r²SCAN+rVV10 run on Cl5 In1 Sr1 Tl2 (No. 36) finished: energy of formation = -1.65 eV per atom
r²SCAN+rVV10 with HSE06 band edges run on ordered Hg0.75Zn0.25S (No. 215), S_{Hg} defect, in the growth environment that most promotes this defect finished: formation energy with Fermi level in mid gap = 1.53 eV
r²SCAN+rVV10 run on C26H32N4NiO4P2S4 (No. 2) finished: electrons per atom (filled shells, C 2p) = 2.8, band centre from the valence band top (filled shells, C 2p) = -5.85 eV, electrons per atom (filled shells, P 3p) = 1.7, band centre from the valence band top (filled shells, P 3p) = -5.76 eV, electrons per atom (filled shells, O 2p) = 4.3, band centre from the valence band top (filled shells, O 2p) = -5.50 eV
optB86b-vdW run on Al3 Cd2 (No. 164) finished: density of states within about 0.2 eV of the Fermi level = 0.381 states/eV per atom